DFT results

the RPA on formation and cohesion (on r2SCAN's orbitals) run on CoFeY (Imma) finished: cohesive energy by the RPA = 4.37 eV per atom
the RPA on formation and cohesion (on r2SCAN's orbitals) run on SnSc₂ (P4/nmm) finished: cohesive energy by the RPA = 4.37 eV per atom
the RPA on formation and cohesion (on r2SCAN's orbitals) run on Li8Sb2Te (Immm) finished: cohesive energy by the RPA = 2.59 eV per atom, formation energy by the RPA = -0.85 eV per atom
the RPA on formation and cohesion (on r2SCAN's orbitals) run on FeLiP₂O₇ (P2₁) finished: cohesive energy by the RPA = 4.97 eV per atom
the RPA on formation and cohesion (on r2SCAN's orbitals) run on SnCdLi₂ (Fm3̄m) finished: cohesive energy by the RPA = 2.12 eV per atom
the RPA on formation and cohesion (on r2SCAN's orbitals) run on α-PtZr finished: cohesive energy by the RPA = 6.89 eV per atom
the RPA on formation and cohesion (on r2SCAN's orbitals) run on delafossite CuGaO2 (R-3m) finished: cohesive energy by the RPA = 4.30 eV per atom, formation energy by the RPA = -1.57 eV per atom
the RPA on formation and cohesion (on r2SCAN's orbitals) run on NbSnS₂ (P6₃/mmc) finished: cohesive energy by the RPA = 4.90 eV per atom